InNbO3 (R-3) was studied in r²SCAN+rVV10, where its formation enthalpy equals -2.3 eV/atom.